## NaLuP2Se6 in P-31c
r2SCAN+rVV10 shifted to the HSE06 gap results
ordinary refractive index at 589 nm: 2.78
c-axis refractive index at 589 nm: 2.48

## double perovskite Sm2CoMnO6
r2SCAN+U shifted to the HSE06 gap results
n (λ = 589 nm, E at 16° to c): 2.53
real part of the refractive index at 589 nm with the electric field 19° off the a axis: 2.55
RI at 589 nm (along b): 2.58

## KTlCdCl6 in P312
r2SCAN+rVV10 shifted to the HSE06 gap results
ordinary refractive index at 589 nm: 1.84
c-axis refractive index at 589 nm: 1.82

## TlAs4O6Br in P6/mmm
r2SCAN+rVV10 shifted to the HSE06 gap results
ordinary refractive index at 589 nm: 2.13
c-axis refractive index at 589 nm: 1.99

## Tl3PmSm2S6 in C2/m
r2SCAN+rVV10 shifted to the HSE06 gap results
RI at 589 nm (along b): 2.76
RI at 589 nm (along a): 2.76
n(589 nm, E ⊥ ab): 2.82

## C5H5O2N3 in P21/m
r2SCAN+rVV10 shifted to the HSE06 gap results
n(589 nm) nearly ⊥ bc: 1.54
n (λ = 589 nm, E at 6° to c): 1.73
RI at 589 nm (along b): 1.91

## Rb2ThSi3O9 in P63/m
r2SCAN shifted to the HSE06 gap results
ordinary refractive index at 589 nm: 1.62
c-axis refractive index at 589 nm: 1.64

## ordered Ba0.5Sr0.5SeO4 in R-3
r2SCAN shifted to the HSE06 gap results
ordinary refractive index at 589 nm: 1.73
c-axis refractive index at 589 nm: 1.72